Calculated properties

TiCo6Si6(10-11) slab (space group P6/mmm), t_film = 7.3 Å | PBEsol+DMFT | Sommerfeld coefficient γ: 50.71 mJ/(mol K²)
Ga5Ge2 (space group C2/m) | PET-MAD, harmonic, on a structure that the potential relaxed and DFT didn't | upper-to-lower edge frequency ratio of the lowest phonon band gap (machine-learning potential, 1 if no gap): 1.07 | zero-point vibrational energy (ZPVE) from a machine-learning interatomic potential: 29.1 meV/atom | harmonic lattice entropy at 298 K from ML force field phonons: 253.4 J/(mol K)
Rb3Ag4Cl9 (space group R-3m) | r²SCAN+rVV10 | E_hull: 29 meV/atom | E_coh per atom: 2.97 eV atom⁻¹ | electronic density of states at the Fermi level N(EF): 0.24 per eV per atom | Sommerfeld constant without mass enhancement: 9.1 mJ/(mol K²) | density: 3.99 g/cm^3
SrSnSe2 (space group R-3m) | PET-OMAD-S (machine-learned potential) | minimum optical phonon frequency ω_min at the Γ point (imaginary modes negative): 58.86 cm^-1 | average linear thermal expansion coefficient at room temperature: 17.34 ppm/°C | average Grüneisen parameter at room temperature: 1.768 | heat capacity Cp at room temperature: 100.32 J/(mol K) | S_298.15: 179.72 J/(mol K)